{"compound": "Li₂PtBr₆", "space_group": "P-31m", "method": "MACE-MPA-0+D3(BJ) (machine-learned potential)", "unit cell volume [Å³]": 227.7, "number of formula units Z": 1}
{"compound": "rock-salt indium nitride", "method": "DFT (PBE)", "unit cell volume (8 atoms) [Å³]": 104.5}
{"compound": "CsCaBr₂Cl", "space_group": "Cmcm", "method": "DFT (PBE)", "unit cell volume (Z = 4) [Å³]": 719.0}
{"compound": "antimony", "space_group": "Pm-3m", "method": "DFT (PBE)", "unit cell volume (1 atom) [Å³]": 30.25, "volume per atom [Å³]": 30.25}
{"compound": "GaAlB₂Sb₄", "space_group": "Pmm2", "method": "DFT (PBEsol)", "unit cell volume (8 atoms) [Å³]": 183.9}
{"compound": "Sn₂HfGeN₄", "space_group": "Cm", "method": "r²SCAN+D3(BJ)-ATM", "unit cell volume [Å³]": 243.5, "number of atoms in the cell": 16}
{"compound": "MgMnF4", "space_group": "P21/c", "method": "r²SCAN+U+rVV10", "unit cell volume (Z = 2) [Å³]": 141.8, "volume per atom [Å³]": 11.82}
{"compound": "ordered Ge₀.₁₂₅Si₀.₈₇₅", "space_group": "Amm2", "method": "Tersoff (force field)", "unit cell volume (16 atoms) [Å³]": 325.4}